formula, space group, functional, magnetic moment [μB per formula unit]
rhombohedral Ba₃Re₂O₉, R-3m, hybrid DFT (HSE06), 0.00
tetragonal CsSn, P4₂/nmc, DFT (r2SCAN), 0.00
chalcopyrite MgSiSb₂, -, DFT (r2SCAN), 0.00
tetragonal YAg₃OIBr₃, P4/nmm, DFT (r2SCAN), 0.00